First-principles data

* Ho2ScOs7B2 (R3m): r2SCAN (remark: 4f moments left out) magnetization M 0.00 Bohr magnetons per atom
* GaInSSe (R3m): PBEsol lowest zone-center optical phonon frequency (negative if imaginary) 51.74 cm^-1